DFT results

Calculations on p-type conduction in Ti$_2$ReB$_2$ [P4/mbm] with HSE06 + SOC yield a S (600 K, doping 1e+18 cm⁻³) of 12 uV/K, a S (600 K, doping 1e+19 cm⁻³) of 12 uV/K, a S (600 K, doping 1e+20 cm⁻³) of 12 uV/K and a S (600 K, doping 1e+21 cm⁻³) of 12 uV/K.
With HSE06 + SOC, we obtain for electron transport in TiSnO$_4$ [Cm] a S (600 K, doping 1e+18 cm⁻³) of -620 uV/K, a S (600 K, doping 1e+19 cm⁻³) of -423 uV/K, a S (600 K, doping 1e+20 cm⁻³) of -234 uV/K and a S (600 K, doping 1e+21 cm⁻³) of -87 uV/K.
With HSE06 + SOC, we obtain for holes in AlSiSe [R-3m] a S (600 K, doping 1e+18 cm⁻³) of 567 uV/K, a S (600 K, doping 1e+19 cm⁻³) of 370 uV/K, a S (600 K, doping 1e+20 cm⁻³) of 186 uV/K and a S (600 K, doping 1e+21 cm⁻³) of 69 uV/K.
With HSE06 + SOC, we obtain for electrons in Ag3SbS4 [Pmn21] a S (600 K, doping 1e+18 cm⁻³) of -370 uV/K, a S (600 K, doping 1e+19 cm⁻³) of -185 uV/K and a S (600 K, doping 1e+20 cm⁻³) of -62 uV/K.